Q: What does r2SCAN give for ReNi4 [No. 87]?
A: The unit cell volume (10 atoms) is 111.6 Å³.

Q: What does rev-vdW-DF2 give for CaBeP2Te3Se3 [No. 1]?
A: The volume of the unit cell (Z = 1) is 281.5 Å³ and the volume per atom is 28.15 Å³.

Task: estimate the PET-OMAD-S (machine-learned potential) result for cubic barium difluoride.
Answer: unit cell volume 233.4 Å³, number of formula units Z 4 and volume per atom 19.45 Å³

Task: estimate the r2SCAN result for Mg5PdGa [No. 123].
Answer: volume of the unit cell (Z = 1) 139.2 Å³